Calculated properties

At the DFT-r2SCAN level, Y3GeC (Pnma) shows a plasma frequency of 1.66 eV, a root mean square (RMS) electron velocity on the Fermi surface of 2.26 ×10⁵ m/s, a ρ_0 × λ of 44.3 ×10⁻¹⁶ Ω m², a smallest intraband plasma frequency of 1.51 eV, a ħω_p (max) of 1.78 eV and a ρ × λ (best axis) of 38.3 ×10⁻¹⁶ Ω m². According to HSE06 + SOC, positive charge carriers (holes) in Cu2MgSiSe2S2 (Fmm2) has a peak relaxation-time-normalized power factor at 300 K with S at least 100 μV K⁻¹ in absolute value of 21 ×10¹⁰ W/(m K² s). At the r2SCAN+rVV10 level, an Ir(111) coating on La-terminated X1 oxyorthosilicate-type La2SiO5(010) shows an interfacial spacing d of 2.26 angstrom. According to r2SCAN+rVV10, C10H15N3O8 (P1) has an average volume of carbon atoms by Bader partitioning of 6.7 Å³, an average volume of hydrogen atoms by Bader partitioning of 3.9 Å³, an average volume of oxygen atoms by Bader partitioning of 16.2 Å³ and an average volume of nitrogen atoms by Bader partitioning of 13.2 Å³. According to r2SCAN+rVV10, BaSn2Te3 (Pmc21) has a mean atomic volume of 35 Å3/atom. At the r2SCAN+rVV10 level, TlLuTe2 (R-3m) shows an energy above the ground-state hull of 0.0 meV per atom, a crystal binding energy relative to isolated atoms of 4.14 eV atom⁻¹, a theoretical density of 7.99 g/cc and an energy of formation including the spin-orbit interaction of -1.113 eV atom⁻¹. In experiments on it, the density is 7.73 g/cm³ (α-NaFeO2 type, X-ray density). At the DFT-r2SCAN level, Cu2ZrTe2S (C2/m) shows a mean atomic volume of 24 Å3/atom. At the DFT-r2SCAN level, HfTaGa (Ima2) shows a wavelength of the reflectance dip of 520 nm and a reflectance at the dip minimum of 47 %. At the DFT-r2SCAN level, Mn3Al9Ge (P63/mmc) shows a plasma frequency of 2.28 eV, a root mean square (RMS) electron velocity on the Fermi surface of 2.39 ×10⁵ m/s, a ρ_0 × λ of 25.0 ×10⁻¹⁶ Ω m², a smallest intraband plasma frequency of 2.18 eV, a ħω_p (max) of 2.33 eV and a ρ × λ (best axis) of 24.5 ×10⁻¹⁶ Ω m². At the r2SCAN+rVV10 with dielectric-dependent hybrid r2SCAN band edges level, GaAs(111)B on AlP(111)A, fit 3 (remark: not checked against measurements) shows a ΔE_v (GaAs relative to AlP) of 1.31 eV. According to DFT-r2SCAN, YP7 (P21/c) has an average volume of yttrium atoms by Bader partitioning of 15.9 Å³ and an average volume of phosphorus atoms by Bader partitioning of 19.7 Å³. At the DFT-r2SCAN level, Ti2Ir5Pt (Pbam) shows a (ρλ)_max (worst transport axis) of 15.2 ×10⁻¹⁶ Ω m².